r²SCAN gives V6SiC3 (space group P21/m) a unit cell volume of 216.2 Å³ and a number of atoms in the cell of 20.